At the DFT (PBEsol) level, LaGeAsO6 [P312] shows a calculated Eg^dir of 4.15 eV.

According to optB86b-vdW, Te8IBr [P1, No. 1] has a calculated Eg^dir of 0.47 eV.

At the HSEsol level, rubidium thallium sulfide (RbTlS) [P63/mmc, No. 194] shows a calculated Eg^dir of 2.38 eV and a density of 6.14 g/cm^3.

According to HSE06 hybrid DFT, lithium strontium phosphide (Li4SrP2) [R-3m, No. 166] has a calculated Eg^dir of 2.47 eV.

At the HSE06 hybrid DFT level, radium gallium selenide (Ra3Ga2Se6) [C2/c, No. 15] shows a calculated Eg^dir of 2.78 eV.

According to HSE06 hybrid DFT, K2NbTlPo4 [I-42m, No. 121] has a calculated Eg^dir of 1.40 eV.

According to HSE06 hybrid DFT, K2OsO2Cl4 [I4/mmm, No. 139] has a calculated Eg^dir of 3.34 eV.

Measurements on ZnTe (F-43m) find a band gap of 2.2 eV (approximate). According to HSE06 hybrid DFT, ZnTe [F-43m] has a calculated Eg^dir of 2.24 eV.

At the r2SCAN meta-GGA level, strontium manganese chromium oxide (SrMnCrO4) [P21/m, No. 11] shows a calculated Eg^dir of 1.32 eV.

At the HSE06 hybrid DFT level, V2TeCl2 [P63/mmc, No. 194] shows a calculated Eg^dir of 3.35 eV.

At the HSE06 hybrid DFT level, Na2TeO4 [Imma] shows a calculated Eg^dir of 3.65 eV.

At the HSE06 hybrid DFT level, cesium lithium telluride (CsLi3Te2) [C2/m, No. 12] shows a calculated Eg^dir of 3.35 eV.